With vdW-DF2, we obtain for InVO4 in F-43m a volume of the conventional unit cell (24 atoms) of 683.2 Å³.
With revPBE+D3(BJ), we obtain for Al2 As1 Sb1 in R3m a unit cell volume (hexagonal axes, 12 atoms) of 305.4 Å³ and a volume per atom of 25.45 Å³.
With DFT (PBE), we obtain for CsCl-type rubidium iodide a unit-cell volume of 90.46 Å³ and a number of atoms in the cell of 2.
With MACE-MPA-0 (machine-learned potential), we obtain for AlNi in C2/m a volume of the unit cell (Z = 6) of 146.8 Å³.
Calculations on CO2 in Pbcn with HSE06+D3 yield a unit cell volume of 185.6 Å³ and a number of atoms in the cell of 12.
With PET-OMAD-S (machine-learned potential), we obtain for Au1 Ca2 N1 Sr1 in P4/mmm a conventional cell volume of 116.3 Å³ and a number of atoms in the cell of 5.
Calculations on CaAu in Pnma with r2SCAN meta-GGA yield a unit cell volume of 200.8 Å³ and a number of atoms in the cell of 8.
Calculations on Mg1 Sc1 Zr1 in P3m1 with PBEsol+SOC yield a conventional cell volume of 68.55 Å³ and a number of atoms in the cell of 3.
With r2SCAN meta-GGA, we obtain for Lu16NiTi15O56 in R-3m a volume of the unit cell (hexagonal axes) of 2983 Å³ and a number of formula units Z of 3.
With r2SCAN meta-GGA, we obtain for FeB-type YNi a cell volume V (Z = 4) of 160.6 Å³.
With DFT (PBEsol), we obtain for Ag1 Cu1 Nb1 in P6_3/mmc a conventional cell volume (6 atoms) of 89.82 Å³ and a volume per atom of 14.97 Å³.
Calculations on Mo1 Nb3 O6 in R3 with DFT (PBEsol) yield a unit cell volume (hexagonal axes) of 332.9 Å³, a number of atoms in the cell of 30 and a volume per atom of 11.10 Å³.